Calculated properties

At the GW (G0W0 from PBE) level, WSTe (space group R3m) shows a theoretical smallest direct gap of 1.853 eV.